TbP (Fm-3m)
functional: r2SCAN
Tb 5d electron count per atom (filled states): 2.0
P 3p electron count per atom (filled states): 3.9
barycentre of the filled part of the P 3p band referenced to the Fermi energy: -2.14 eV

Sr2AgFe2N3 (C2/c)
functional: r2SCAN
Ag 4d electron count per atom (filled states): 9.7
centre of gravity of the occupied Ag 4d states with respect to the top of the valence band: -5.47 eV
Fe 3d electron count per atom (filled states): 6.4
centre of gravity of the occupied Fe 3d states with respect to the top of the valence band: -3.16 eV
N 2p electron count per atom (filled states): 4.5
centre of gravity of the occupied N 2p states with respect to the top of the valence band: -3.57 eV

La2ScZn3Ga4 (P-4m2)
functional: r2SCAN
Zn 3d electron count per atom (filled states): 9.9
barycentre of the filled part of the Zn 3d band referenced to the Fermi energy: -7.41 eV
Ga 4s electron count per atom (filled states): 1.3
barycentre of the filled part of the Ga 4s band referenced to the Fermi energy: -6.20 eV
Ga 4p electron count per atom (filled states): 2.7
barycentre of the filled part of the Ga 4p band referenced to the Fermi energy: -2.20 eV

SrMg5In7 (Imm2)
functional: r2SCAN
In 5s electron count per atom (filled states): 1.4
barycentre of the filled part of the In 5s band referenced to the Fermi energy: -5.27 eV
In 5p electron count per atom (filled states): 2.5
barycentre of the filled part of the In 5p band referenced to the Fermi energy: -2.83 eV

MnSc3S6 (R3)
functional: r2SCAN
Mn 3d electron count per atom (filled states): 5.2
barycentre of the filled part of the Mn 3d band referenced to the Fermi energy: -3.36 eV
Sc 3d electron count per atom (filled states): 1.6
S 3p electron count per atom (filled states): 4.8
barycentre of the filled part of the S 3p band referenced to the Fermi energy: -2.71 eV

Ti3AlN (C2/m)
functional: r2SCAN
Ti 3d electron count per atom (filled states): 2.8
barycentre of the filled part of the Ti 3d band referenced to the Fermi energy: -1.87 eV
Al 3p electron count per atom (filled states): 2.5
barycentre of the filled part of the Al 3p band referenced to the Fermi energy: -2.64 eV
N 2p electron count per atom (filled states): 4.1
barycentre of the filled part of the N 2p band referenced to the Fermi energy: -5.39 eV

GeNbTe6 (C2/m)
functional: r²SCAN+rVV10
Ge 4s electron count per atom (filled states): 1.6
barycentre of the filled part of the Ge 4s band referenced to the Fermi energy: -8.60 eV
Ge 4p electron count per atom (filled states): 2.4
Nb 4d electron count per atom (filled states): 4.3
barycentre of the filled part of the Nb 4d band referenced to the Fermi energy: -3.11 eV
Te 5s electron count per atom (filled states): 1.9

SrNi2RhGa4 (R-3m)
functional: r2SCAN
Ni 3d electron count per atom (filled states): 8.9
barycentre of the filled part of the Ni 3d band referenced to the Fermi energy: -1.92 eV
Rh 4d electron count per atom (filled states): 8.4
barycentre of the filled part of the Rh 4d band referenced to the Fermi energy: -3.04 eV
Ga 4s electron count per atom (filled states): 1.2
barycentre of the filled part of the Ga 4s band referenced to the Fermi energy: -6.65 eV

Ni3Ge2 (Cmcm)
functional: r2SCAN
Ni 3d electron count per atom (filled states): 8.9
barycentre of the filled part of the Ni 3d band referenced to the Fermi energy: -2.20 eV
Ge 4s electron count per atom (filled states): 1.5
barycentre of the filled part of the Ge 4s band referenced to the Fermi energy: -9.34 eV
Ge 4p electron count per atom (filled states): 3.0
barycentre of the filled part of the Ge 4p band referenced to the Fermi energy: -4.08 eV

TiWO4 (Cmmm)
functional: r²SCAN+U
Ti 3d electron count per atom (filled states): 1.8
centre of gravity of the occupied Ti 3d states with respect to the top of the valence band: -5.46 eV
W 5d electron count per atom (filled states): 3.5
centre of gravity of the occupied W 5d states with respect to the top of the valence band: -4.33 eV
O 2p electron count per atom (filled states): 4.9
centre of gravity of the occupied O 2p states with respect to the top of the valence band: -4.87 eV

PtIn7GeO8 (F-43m)
functional: r2SCAN
Ge 4s electron count per atom (filled states): 0.6
barycentre of the filled part of the Ge 4s band referenced to the Fermi energy: -10.07 eV
Ge 4p electron count per atom (filled states): 1.0
barycentre of the filled part of the Ge 4p band referenced to the Fermi energy: -7.04 eV
O 2p electron count per atom (filled states): 4.9
barycentre of the filled part of the O 2p band referenced to the Fermi energy: -5.59 eV

MnIn2VCl6 (P-1)
functional: r²SCAN+U
Mn 3d electron count per atom (filled states): 5.2
centre of gravity of the occupied Mn 3d states with respect to the top of the valence band: -4.21 eV
In 5s electron count per atom (filled states): 2.0
centre of gravity of the occupied In 5s states with respect to the top of the valence band: -2.59 eV
In 5p electron count per atom (filled states): 0.7
V 3d electron count per atom (filled states): 3.6

CoFe3Cr2(PO4)6 (R3)
functional: r²SCAN+U
Co 3d electron count per atom (filled states): 6.8
centre of gravity of the occupied Co 3d states with respect to the top of the valence band: -4.56 eV
Fe 3d electron count per atom (filled states): 5.6
centre of gravity of the occupied Fe 3d states with respect to the top of the valence band: -5.49 eV
Cr 3d electron count per atom (filled states): 4.0
centre of gravity of the occupied Cr 3d states with respect to the top of the valence band: -2.37 eV

Fe6SiB2 (Immm)
functional: r2SCAN
Fe 3d electron count per atom (filled states): 6.8
barycentre of the filled part of the Fe 3d band referenced to the Fermi energy: -2.89 eV
Si 3p electron count per atom (filled states): 3.1
barycentre of the filled part of the Si 3p band referenced to the Fermi energy: -4.92 eV
B 2p electron count per atom (filled states): 2.8
barycentre of the filled part of the B 2p band referenced to the Fermi energy: -5.09 eV

CaMg2AgIn4 (R-3m)
functional: r2SCAN
Ag 4d electron count per atom (filled states): 9.8
barycentre of the filled part of the Ag 4d band referenced to the Fermi energy: -5.10 eV
In 5s electron count per atom (filled states): 1.5
barycentre of the filled part of the In 5s band referenced to the Fermi energy: -5.18 eV
In 5p electron count per atom (filled states): 2.6
barycentre of the filled part of the In 5p band referenced to the Fermi energy: -2.59 eV

SrYNi2Ge4 (Amm2)
functional: r2SCAN
Ge 4p electron count per atom (filled states): 3.1
barycentre of the filled part of the Ge 4p band referenced to the Fermi energy: -3.21 eV

C3H7MnNO6 (Pna21)
functional: r²SCAN+U+rVV10
C 2p electron count per atom (filled states): 2.0
centre of gravity of the occupied C 2p states with respect to the top of the valence band: -7.11 eV
O 2p electron count per atom (filled states): 4.8
centre of gravity of the occupied O 2p states with respect to the top of the valence band: -4.30 eV

BaMoOF4 (Pbcm)
functional: r²SCAN+U
Ba 5p electron count per atom (filled states): 6.0
centre of gravity of the occupied Ba 5p states with respect to the top of the valence band: -11.71 eV
Mo 4d electron count per atom (filled states): 3.6
centre of gravity of the occupied Mo 4d states with respect to the top of the valence band: -3.92 eV
O 2p electron count per atom (filled states): 4.9
centre of gravity of the occupied O 2p states with respect to the top of the valence band: -4.16 eV

RuSi (C2/m)
functional: r2SCAN
Ru 4d electron count per atom (filled states): 7.5
barycentre of the filled part of the Ru 4d band referenced to the Fermi energy: -3.07 eV
Si 3p electron count per atom (filled states): 2.6
barycentre of the filled part of the Si 3p band referenced to the Fermi energy: -4.84 eV

Ti4AlAsN2 (P-6m2)
functional: r2SCAN
As 4p electron count per atom (filled states): 3.6
barycentre of the filled part of the As 4p band referenced to the Fermi energy: -3.92 eV
N 2p electron count per atom (filled states): 4.1
barycentre of the filled part of the N 2p band referenced to the Fermi energy: -5.56 eV

La2FeC4 (Ibam)
functional: r2SCAN
La 5d electron count per atom (filled states): 1.8
barycentre of the filled part of the La 5d band referenced to the Fermi energy: -3.20 eV
La 4f electron count per atom (filled states): 0.2
barycentre of the filled part of the La 4f band referenced to the Fermi energy: -2.17 eV
Fe 3d electron count per atom (filled states): 6.6
barycentre of the filled part of the Fe 3d band referenced to the Fermi energy: -2.50 eV

Ba2CuIn3 (Cm)
functional: r2SCAN
In 5p electron count per atom (filled states): 2.6
barycentre of the filled part of the In 5p band referenced to the Fermi energy: -1.91 eV

Ti6AgIn5 (Cmmm)
functional: r2SCAN
In 5p electron count per atom (filled states): 2.5
barycentre of the filled part of the In 5p band referenced to the Fermi energy: -3.23 eV

CaMnCmTiO6 (Pc)
functional: r²SCAN+U
Mn 3d electron count per atom (filled states): 4.9
centre of gravity of the occupied Mn 3d states with respect to the top of the valence band: -4.29 eV
number of electrons in occupied 6d states per curium atom: 1.2
occupied Cm 6d band center relative to the VBM: -4.28 eV
number of electrons in occupied 5f states per curium atom: 7.1
occupied Cm 5f band center relative to the VBM: -1.76 eV

Mn2Fe3 (P4/mmm)
functional: r2SCAN
Mn 3d electron count per atom (filled states): 5.7
barycentre of the filled part of the Mn 3d band referenced to the Fermi energy: -2.71 eV
Fe 3d electron count per atom (filled states): 6.7
barycentre of the filled part of the Fe 3d band referenced to the Fermi energy: -2.87 eV

Ca2BiMnO6 (Cmc21)
functional: r²SCAN+U
O 2p electron count per atom (filled states): 5.0
centre of gravity of the occupied O 2p states with respect to the top of the valence band: -2.88 eV

Pm3AuO6 (P-1)
functional: r2SCAN
Pm 5d electron count per atom (filled states): 1.2
centre of gravity of the occupied Pm 5d states with respect to the top of the valence band: -2.43 eV
Au 5d electron count per atom (filled states): 8.8
centre of gravity of the occupied Au 5d states with respect to the top of the valence band: -3.88 eV
O 2p electron count per atom (filled states): 4.9
centre of gravity of the occupied O 2p states with respect to the top of the valence band: -1.94 eV

Pd4Ga (Fdd2)
functional: r2SCAN
Pd 4d electron count per atom (filled states): 9.3
barycentre of the filled part of the Pd 4d band referenced to the Fermi energy: -2.66 eV
Ga 4s electron count per atom (filled states): 1.2
barycentre of the filled part of the Ga 4s band referenced to the Fermi energy: -7.01 eV
Ga 4p electron count per atom (filled states): 2.0
barycentre of the filled part of the Ga 4p band referenced to the Fermi energy: -3.78 eV

Sc4Ir2Ag (R-3m)
functional: r2SCAN
Sc 3d electron count per atom (filled states): 1.8
barycentre of the filled part of the Sc 3d band referenced to the Fermi energy: -2.18 eV
Ir 5d electron count per atom (filled states): 8.2
barycentre of the filled part of the Ir 5d band referenced to the Fermi energy: -2.85 eV
Ag 4d electron count per atom (filled states): 9.7
barycentre of the filled part of the Ag 4d band referenced to the Fermi energy: -5.78 eV

Yb3Pd2Ga9 (Immm)
functional: r2SCAN
Ga 4s electron count per atom (filled states): 0.9
barycentre of the filled part of the Ga 4s band referenced to the Fermi energy: -6.91 eV
Ga 4p electron count per atom (filled states): 2.1
barycentre of the filled part of the Ga 4p band referenced to the Fermi energy: -3.37 eV

TlSe2Cl6 (C2/c)
functional: r²SCAN+rVV10
Tl 6s electron count per atom (filled states): 1.9
barycentre of the filled part of the Tl 6s band referenced to the Fermi energy: -3.76 eV
Tl 6p electron count per atom (filled states): 0.8
Se 4p electron count per atom (filled states): 3.4
Cl 3p electron count per atom (filled states): 5.3
barycentre of the filled part of the Cl 3p band referenced to the Fermi energy: -2.91 eV

K4MnRu4(CO3)8·8H2O (P-1)
functional: r²SCAN+U+rVV10
H 1s electron count per atom (filled states): 0.4
centre of gravity of the occupied H 1s states with respect to the top of the valence band: -8.43 eV
C 2p electron count per atom (filled states): 1.4
centre of gravity of the occupied C 2p states with respect to the top of the valence band: -7.64 eV
O 2p electron count per atom (filled states): 4.8
centre of gravity of the occupied O 2p states with respect to the top of the valence band: -5.11 eV